DFT results

With r2SCAN + SOC, we obtain for MnSn₂F₆ [C2/c] a magneto-crystalline anisotropy energy density K_MCA of 0.031 MJ/m³, a magnetocrystalline anisotropy energy of 0.030 meV per magnetic atom and a net spin magnetization of 0.37 T.
Calculations on Co₄RhIr₃ [C2/m] with r2SCAN + SOC yield a magneto-crystalline anisotropy energy density K_MCA of 4.64 MJ/m³ and a magnetocrystalline anisotropy energy of 0.73 meV per magnetic atom.
With r2SCAN + SOC, we obtain for MgHf₂CoIr₂Al₂ [P-4m2] a magneto-crystalline anisotropy energy density K_MCA of 0.66 MJ/m³ and a magnetocrystalline anisotropy energy of 0.51 meV per magnetic atom.
With r2SCAN + SOC, we obtain for Ra₂CrNbO₆ [Fm-3m] a magneto-crystalline anisotropy energy density K_MCA of -0.012 MJ/m³ and a magnetocrystalline anisotropy energy of -0.011 meV per magnetic atom.
With r2SCAN + SOC, we obtain for Ba₃Fe₂WO₉ [P-3m1] a magneto-crystalline anisotropy energy density K_MCA of 0.062 MJ/m³ and a magnetocrystalline anisotropy energy of 0.038 meV per magnetic atom.
With r2SCAN + SOC, we obtain for LaMnGa₆ [P4/mmm] a magneto-crystalline anisotropy energy density K_MCA of -0.56 MJ/m³, a magnetocrystalline anisotropy energy of -0.53 meV per magnetic atom and a net spin magnetization of 0.23 T.
With r2SCAN + SOC, we obtain for CsMn₃O₆ [C2] a magneto-crystalline anisotropy energy density K_MCA of 0.73 MJ/m³ and a magnetocrystalline anisotropy energy of 0.24 meV per magnetic atom.
Calculations on Fe₂Rh [Cmmm] with r2SCAN + SOC yield a magneto-crystalline anisotropy energy density K_MCA of 0.46 MJ/m³, a magnetocrystalline anisotropy energy of 0.056 meV per magnetic atom, an anisotropy field of 0.55 T, a magnetic hardness parameter of 0.36, an upper bound on (BH)_max of 686 kJ/m³ and a net spin magnetization of 2.11 T.